Calculated properties

| Compound | Symmetry | Method | Remark | Result |
|---|---|---|---|---|
| TaTiS₄ | #12 | r²SCAN+rVV10 | - | unit-cell volume (12 atoms) 232.7 Å³ |
| Al₂STe₂ | #44 | r²SCAN | - | unit-cell volume (10 atoms) 296.1 Å³ |
| In₅NiCo₄ | #123 | PBEsol | - | unit cell volume 146.4 Å³; number of atoms in the cell 10; volume per atom 14.64 Å³ |
| Rh₄Fe | #87 | HISS | not the ground state; doubtful | unit cell volume (Z = 2) 140.5 Å³ |
| TaMoPd2 | Cmmm | r²SCAN | - | cell volume V 124.0 Å³; number of atoms in the cell 8 |
| CuTb₂Ge₃ | #69 | r²SCAN | - | conventional cell volume (Z = 8) 953.3 Å³ |
| Pb3SnSe4 | P4/mmm | PET-OMat-S (machine-learned potential) | - | unit cell volume (Z = 1) 236.0 Å³ |
| RhW₄ | #166 | PBEsol | - | cell volume (hexagonal axes) 231.0 Å³; number of formula units Z 3 |
| SrHN | #63 | PET-MAD-S 1.6 (machine-learned potential) | - | cell volume V 180.4 Å³; number of formula units Z 4; volume per atom 15.03 Å³ |
| PdCaGe₂ | #63 | r²SCAN | - | unit cell volume (Z = 4) 322.7 Å³ |
| Al₄RhNi | #65 | r²SCAN | - | unit cell volume 162.3 Å³; number of formula units Z 2 |
| scheelite-type BaWO4 | I41/a | r²SCAN+rVV10 | - | cell volume 396.5 Å³; number of atoms in the cell 24; volume per atom 16.52 Å³ |
| AgScBaTeSe₂ | #36 | r²SCAN | - | volume of the conventional unit cell 659.2 Å³; number of atoms in the cell 24; volume per atom 27.46 Å³ |
| GaB₄P₅ | #160 | HISS | - | unit cell volume (hexagonal axes) 389.6 Å³; number of atoms in the cell 30 |
| TaSTe | #216 | PET-MAD-S 1.6 (machine-learned potential) | - | unit-cell volume 1182 Å³; number of atoms in the cell 48 |
| In₄P₃Sb | #160 | PBEsol | - | volume of the conventional unit cell (hexagonal axes) 661.2 Å³; number of formula units Z 3 |